O6 Rh1 Sr3 Y1 (R-3c), at 600 K / r²SCAN / frequency below which heat is carried in 100 nm grains (50%): 85 cm-1 / frequency below which heat is carried in 100 nm grains (90%): 245 cm-1
Ti2Ag (I4/mmm) / MACE-MPA-0 (machine-learned potential) / volume: 17.2 Å³/atom
full-Heusler Fe2TaAl, at 300 K / r²SCAN / lattice thermal conductivity: 35 W/(m K) / isotopically pure lattice thermal conductivity: 35 W/(m K) / lattice thermal conductivity in 100 nm grains: 14 W/(m K) / lattice thermal diffusivity: 12 mm²/s / isochoric heat capacity: 2.87 MJ/(m³ K) / heat capacity weighted anharmonic linewidth percent of frequency: 0.31
As2 Ba1 O1 Ti2(101) slab (P4/mmm), top layer TiO, then As and, on the other side, top layer As, then BaTi / r²SCAN / mean surface energy: 0.92 J/m² / mean tensile surface stress averaged over directions: 1.5 N/m
Al1 Rh1 Y1 (Pnma) / r²SCAN / electron phonon coupling lambda: 0.54 / three lowest branches share of lambda: 30 % / superconducting temperature: 1.3 K / superconducting temperature anisotropic: 1.5 K / superconducting temperature by McMillan's formula: 1.6 K / superconducting temperature by Allen and Dynes formula: 1.6 K
ordered AlP0.5As0.25Sb0.25 (I-4) / GGA-PBEsol / bulk modulus: 73 GPa
V-phase Ti4Ni4Si7 / r²SCAN / net moment: 0.00 μB/atom
Cr1 Lu1 Mg1 S4 (Imma) / r²SCAN / energy of formation: -1.65 eV/atom
CoPdAs (P4/nmm) / r²SCAN / states at the Fermi level: 0.19 per eV per atom
monolayer GeS on NiSi2(110) / r²SCAN+rVV10 / unrelaxed work of separation: 0.568 J/m² / spacing: 2.835 Å / work function of the contact: 4.911 eV / change of vacuum level on adding the sheet: -0.437 eV
O1 Si1 Sr3 (Pnma) / r²SCAN+rVV10 / mean electron mass: 0.24 m_e
ordered BiIn0.5Ga0.5O3 (P21/c) / r²SCAN / electron density of states mass: 2.2 m_e / effective density of conduction states at 300 K: 8e+19 per cm³ / distance to the next conduction band: 0.03 eV / hole mass: 2.1 m_e / hole density of states mass: 5.6 m_e / effective density of valence states at 300 K: 3.3e+20 per cm³
In1 Mg1 Y2 (Fm-3m) / GGA-PBEsol / energy of formation: -0.38 eV/atom
monolayer MgPSe3 stacked on monolayer SnS2 / r²SCAN+rVV10 with HSE06 band edges / electron barrier from the lower sheet into the upper: 1.36 eV
Cs2K2PuO6 (C2/m) / r²SCAN / energy of formation: -1.98 eV/atom
O12 Sc6 Se1 (R-3) / r²SCAN / volume: 10.9 Å³/atom
PtAu4Ag4 (I4/mmm), (001) surface, 4.1 Å film / r²SCAN / mean distance to the nearest neighbour: 2.802 Å / distance between the film's outermost nuclei: 2.198 Å / shortest distance between two atoms: 2.798 Å
C14H12ClNO3S (P-1) / r²SCAN+rVV10 / hole mass (at 4° from b): 4.9 m_e
Fe1 O6 Si2 Zn1 (C2/c) / r²SCAN+U / rms displacement along one axis at 0 K (Zn): 0.044 Å / rms displacement along one axis at 0 K (Fe): 0.043 Å / rms displacement along one axis at 0 K (Si): 0.041 Å / rms displacement along one axis at 0 K (O): 0.056 Å
Au1 Cu2 Pd2 (C2/m) / r²SCAN / permittivity at 633 nm (ε1): -8.5 / permittivity at 633 nm (ε2): 17
Ba1 F8 Na2 W1 (P-1) / HSE / sizes of the largest moments within atomic spheres (W): 0.91 μB
C9H6N2S (P-1) / r²SCAN+rVV10 / distance to the next valence band: 0.00 eV
Cu4 F3 H1 (Pm-3m) / PET-MAD-S 1.6 (machine-learned potential) / energy of formation: -0.58 eV/atom
Pd3Pt3Cu2 (Immm) / r²SCAN / density of states within about 0.4 eV of the Fermi level: 1.163 states/eV per atom / highest zone-centre vibration of the computed cell: 231.2 cm⁻¹ / energy of mixing from Pt3Cu and Pd3Cu in the P4/mmm structure: -19.84 meV/atom
O9 Sr2 Ta5(100) slab (P4/mmm) / r²SCAN / surface energy: 1.44 J/m2
Ge1 O6 Sn2 Sr1 (Imm2) / GGA-PBEsol (remark: doubtful: this method may have relaxed the cell to another structure than the given one) / lowest optical phonon at the zone centre (negative if imaginary): 67.13 cm⁻¹ / mean electronic relative permittivity: 5.191
Al9 Ca1 Fe1 (P63/mmc) / r²SCAN / states at the Fermi level per eV per atom of its element (Ca 3d): 0.14 / states at the Fermi level per eV per atom of its element (Fe 3d): 0.45 / states at the Fermi level per eV per atom of its element (Al 3p): 0.23
In1 O6 Ra2 Zr1 (Fm-3m) / r²SCAN / nearest neighbours (Zr–O): 2.10 Å / nearest neighbours (In–O): 2.17 Å / nearest neighbours (Ra–O): 3.02 Å
Al12 Fe1 V1 (Amm2) / r²SCAN / bulk modulus: 105 GPa
In2 Ni1 Tb1 (Cmcm) / r²SCAN / resistivity times mean free path along worst axis: 25.1 ×10⁻¹⁶ Ω m²
ordered AlP0.5Sb0.5 (R3m), on the lattice of Ga2PSb / HISS+SOC / calculated smallest direct gap: 1.409 eV
Al3 La2 Pd4 Si1 (P-4m2) / SevenNet-0 (machine-learned potential) / elastic constant C44: 14.01 GPa / Poisson's ratio (Hill average): 0.427 / longitudinal speed of sound in a polycrystal: 4.128 km/s / transverse speed of sound in a polycrystal: 1.474 km/s / elastic Debye temperature: 184.6 K